Simulation summary

Nb [Im-3m], dilute Ti solute; r²SCAN (remark: it replaces Nb); solution energy E_sol (elemental solute reference): 0.11 eV; dissolution enthalpy under solute-saturated conditions: 0.11 eV; relaxation volume ΔV_rel: -0.9 Å³ per solute atom; maximum binding energy between the solute and a neighbouring vacancy: 0.17 eV